Calculated properties

| Compound | Symmetry | Method | Result |
|---|---|---|---|
| Ba5(BO3)3Cl | No. 20 | r²SCAN | unit cell volume (72 atoms) 1238 Å³; volume per atom 17.20 Å³ |
| SnGeSi | No. 44 | HSE12s | conventional cell volume 305.7 Å³; number of atoms in the cell 12 |
| Sr2Y3Te6 | No. 12 | r²SCAN+rVV10 | unit cell volume (22 atoms) 762.7 Å³ |
| Rb2TlTaSe4 | No. 121 | TM | cell volume (16 atoms) 524.8 Å³ |
| gamma-lithium metaaluminate | - | LDA | conventional cell volume 161.7 Å³; number of formula units Z 4 |
| ordered Zr0.5Ti0.5N | No. 123 | PET-MAD-S 1.6 (machine-learned potential) | cell volume 43.98 Å³; number of atoms in the cell 4; volume per atom 10.99 Å³ |
| Rh2SnTe | No. 11 | r²SCAN+rVV10 | cell volume V (Z = 4) 298.4 Å³ |
| Sn3Be3Se4Te2 | No. 156 | r²SCAN+SOC | cell volume (Z = 1) 349.0 Å³; volume per atom 29.09 Å³ |
| Ta2RuSi2 | No. 127 | revTPSS | volume of the unit cell 148.1 Å³; number of formula units Z 2 |
| NaGaSe2 | Ibam | PET-OMat-S+D3(BJ) (machine-learned potential) | unit cell volume (Z = 4) 355.9 Å³ |
| Mn5Si | No. 123 | PBEsol | unit cell volume 63.12 Å³; number of atoms in the cell 6; volume per atom 10.52 Å³ |
| AuBNBr | No. 156 | rev-vdW-DF2 | conventional cell volume (4 atoms) 65.28 Å³ |
| In4BP4Sb | No. 44 | r²SCAN | unit cell volume (Z = 2) 482.1 Å³ |
| CdHg3Mg4S2Se6 | No. 8 | HSE06 | unit cell volume 862.2 Å³; number of atoms in the cell 32; volume per atom 26.94 Å³ |
| TiPdGe | No. 129 | PET-OMAD-S (machine-learned potential) | unit cell volume 92.58 Å³; number of atoms in the cell 6; volume per atom 15.43 Å³ |
| Sr3Bi4 | No. 63 | r²SCAN | cell volume V (28 atoms) 1014 Å³; volume per atom 36.20 Å³ |
| TlCeAlSe4 | P21/m | r²SCAN+rVV10 | unit cell volume (14 atoms) 384.2 Å³ |
| BaAu3Cd2 | No. 63 | r²SCAN | volume of the unit cell 598.1 Å³; number of atoms in the cell 24; volume per atom 24.92 Å³ |
| CoPdNi4 | No. 156 | HSE06 | conventional cell volume 75.18 Å³; number of atoms in the cell 6 |
| SnGe4Se5 | C2/m | r²SCAN | unit cell volume 464.5 Å³; number of formula units Z 2 |
| AgVS2 | No. 12 | r²SCAN | cell volume 293.8 Å³; number of formula units Z 4 |
| LiTiIrSi | No. 216 | PBEsol | unit-cell volume (Z = 4) 208.9 Å³ |
| magnesium germanium nitride (MgGeN2) | No. 160 | PET-OMat-S (machine-learned potential) | volume of the unit cell (hexagonal axes) 147.8 Å³; number of formula units Z 3 |
| MnAlSi | No. 43 | r²SCAN | volume of the unit cell (Z = 8) 296.6 Å³; volume per atom 12.36 Å³ |
| PdLi8 | I4/mmm | PET-OMat-S (machine-learned potential) | cell volume (18 atoms) 313.4 Å³ |
| BaCuN | No. 15 | r²SCAN+rVV10 | volume of the unit cell (Z = 12) 730.4 Å³ |
| Hf5MoC4 | No. 164 | PBEsol | unit-cell volume (Z = 1) 143.8 Å³ |
| MgZn3(NH2)4F4 | No. 1 | HSE06 | cell volume (20 atoms) 238.2 Å³; volume per atom 11.91 Å³ |
| BaIrAgIn2 | No. 107 | PBE | unit-cell volume (Z = 2) 262.0 Å³; volume per atom 26.20 Å³ |
| NiMnSe2 | No. 115 | r²SCAN+rVV10 | cell volume (4 atoms) 83.16 Å³ |
| face-centered cubic scandium | - | PBE+SOC | conventional cell volume (4 atoms) 98.80 Å³ |
| Pb5S2Se3 | No. 166 | LDA | unit cell volume (hexagonal axes) 780.0 Å³; number of formula units Z 3 |